Simulation summary

Ti₂Ag₃AuGa₂ (space group P4mm) was studied in MACE-MPA-0 (machine-learned potential), where its transverse elastic wave velocity in the polycrystal equals 1.575 km/s and its Debye characteristic temperature from elastic data equals 205.5 K.
Within HSE06 hybrid DFT, ZrCoNiSi₂ (space group I4̄m2) is found to have a transverse elastic wave velocity in the polycrystal of 4.013 km/s and a Debye characteristic temperature from elastic data of 554.7 K.
Within PET-MAD-S 1.6+D3(BJ) (machine-learned potential), BaCa₂Pb₃S₆ (space group C2/m) is found to have a transverse elastic wave velocity in the polycrystal of 2.420 km/s and a Debye characteristic temperature from elastic data of 269.1 K.
Within Stillinger-Weber (force field), Zn₆TeSe₅ (space group C2) is found to have a transverse elastic wave velocity in the polycrystal of 2.132 km/s and a Debye characteristic temperature from elastic data of 252.6 K.
Within r2SCAN meta-GGA, Cs₂K₂Mg₄SbAs₃ (space group I4mm) is found to have a transverse elastic wave velocity in the polycrystal of 1.955 km/s and a Debye characteristic temperature from elastic data of 205.6 K.
Within PET-MAD-S 1.6 (machine-learned potential), Pb₂CdS₂Se (space group C2/m) is found to have a transverse elastic wave velocity in the polycrystal of 1.766 km/s and a Debye characteristic temperature from elastic data of 200.2 K.
Within PET-OMAD-S (machine-learned potential), BaSrAg₄Sn₂S₄Se₄ (space group P2) is found to have a transverse elastic wave velocity in the polycrystal of 1.624 km/s and a Debye characteristic temperature from elastic data of 185.4 K.
CsKSc₂Te₄ (space group C2/m) was studied in PET-OMat-S (machine-learned potential), where its transverse elastic wave velocity in the polycrystal equals 1.902 km/s and its Debye characteristic temperature from elastic data equals 192.3 K.
Within DFT-LDA, Na₂GeBrCl₃ (space group Amm2) is found to have a transverse elastic wave velocity in the polycrystal of 1.955 km/s and a Debye characteristic temperature from elastic data of 227.0 K.
Within GGA-PBEsol, PdSi₂ (space group Pnnm) is found to have a transverse elastic wave velocity in the polycrystal of 3.071 km/s and a Debye characteristic temperature from elastic data of 410.9 K.
Within GGA-PBEsol, HfSnGe₂O₈ (space group Cmmm) is found to have a transverse elastic wave velocity in the polycrystal of 3.893 km/s and a Debye characteristic temperature from elastic data of 583.4 K.
Within GGA-PBEsol, BeCdHgS₃ (space group Cm) is found to have a transverse elastic wave velocity in the polycrystal of 2.145 km/s and a Debye characteristic temperature from elastic data of 260.5 K.
Within GGA-PBEsol, TaNb₃N₄O₄ (space group Cm) is found to have a transverse elastic wave velocity in the polycrystal of 3.332 km/s and a Debye characteristic temperature from elastic data of 470.6 K.
Within PET-OMat-S (machine-learned potential), Mn₈Fe₃NiAs₄ (space group P4̄3m) is found to have a transverse elastic wave velocity in the polycrystal of 2.526 km/s and a Debye characteristic temperature from elastic data of 370.7 K.
Sc2AsSb (space group Imma) was studied in SevenNet-l3i5 (machine-learned potential), where its transverse elastic wave velocity in the polycrystal equals 2.426 km/s and its Debye characteristic temperature from elastic data equals 283.9 K.
Be₂Si₂P₃As (space group Pm) (P1 atomic arrangement with 50% mixed pairs) was studied in PET-OMat-S+D3(BJ) (machine-learned potential), where its transverse elastic wave velocity in the polycrystal equals 4.529 km/s and its Debye characteristic temperature from elastic data equals 583.2 K.
Ti3MoRu3Co (space group P4mm) was studied in r2SCAN meta-GGA, where its transverse elastic wave velocity in the polycrystal equals 3.492 km/s and its Debye characteristic temperature from elastic data equals 479.2 K.
Within GGA-PBEsol, Fr₃At₂IBr₃Cl₃ (space group Cm) is found to have a transverse elastic wave velocity in the polycrystal of 0.991 km/s and a Debye characteristic temperature from elastic data of 97.61 K.
Within SevenNet-0 (machine-learned potential), VFe₅C₂ (space group P2₁) is found to have a transverse elastic wave velocity in the polycrystal of 2.146 km/s and a Debye characteristic temperature from elastic data of 339.6 K.
GdCuO₃ (space group Pnma) was studied in r2SCAN meta-GGA, where its transverse elastic wave velocity in the polycrystal equals 2.821 km/s and its Debye characteristic temperature from elastic data equals 414.2 K.
BAl₄As₄Sb (space group Imm2) was studied in r2SCAN meta-GGA, where its transverse elastic wave velocity in the polycrystal equals 3.356 km/s and its Debye characteristic temperature from elastic data equals 394.9 K.